NiGeP$_3$ (space group #9); r2SCAN; G 66.2 GPa; elastic modulus (E) 166 GPa; Poisson's ratio ν 0.25; mass per unit volume 4.66 g/cc; incompressibility K 111 GPa; elastic anisotropy (universal index) 0.13
Cd$_2$STe (space group #31); r²SCAN+D3(BJ); mean atomic volume 29.4 Å3/atom
V$_2$Bi$_{24}$O$_{41}$ (space group #16); r2SCAN; incompressibility 56 GPa
C$_{12}$H$_{12}$CdCl$_2$N$_2$O$_2$ (space group #2); r²SCAN+rVV10 shifted to the HSE06 gap; n$_∞$ 1.85; optical dielectric constant 3.44; refractive index at a wavelength of 589 nm 1.91; long-wavelength birefringence 0.379; birefringence Δn at 589 nm 0.458; Abbe's number 18
GaInSSe (space group #31), -1% biaxial strain in the (001) plane; GLLB-SC; calculated band-gap energy 2.40 eV
Al$_2$LaBa$_2$P$_4$ (space group #12); r²SCAN+rVV10; L* value 61; CIE 1976 a* coordinate 1; CIE b* -3; CIELAB chroma 3
Fe$_{15}$O$_{16}$ (space group #1); r²SCAN+U (remark: the magnetic order is undecided); maximum local magnetic moment 3.94 Bohr magnetons; J$_s$ 0.07 T; FM stabilisation energy against the most favourable competing order -39 meV per magnetic atom
In$_4$IrRh$_3$ (space group #123); r2SCAN; E$_{form}$ -0.43 eV/atom
C$_7$H$_3$ClN$_2$O$_2$ (space group #2), +1.5% biaxial strain in the (001) plane; DD-RSH-CAM; calculated E$_g$ (direct) 5.872 eV
Al$_9$Ir$_9$Ba$_2$ (space group #129); r²SCAN+rVV10 (remark: the magnetic order is undecided); net spin moment 0.00 μB/atom
Ta$_7$Ca$_6$N$_{14}$ (space group #148); r²SCAN, for the best-conducting or the mean polarisation; energy of the first plasmon for the polarisation of highest conductivity or averaged over polarisations 1.74 eV
Au$_9$AgCr$_2$ (space group #123); r2SCAN; absolute local spin moment on Cr including SOC 3.87 Bohr magnetons; net spin moment μ$_S$ from a spin-orbit calculation 9.10 μB per formula unit